Computed values

Mg2VTaN4 (P2/m, monoclinic) by SevenNet-0 (machine-learned potential) → cell volume (Z = 1) 81.88 Å³
Sc5Ru3 (P63/mcm, hexagonal) by r2SCAN → cell volume (Z = 2) 301.1 Å³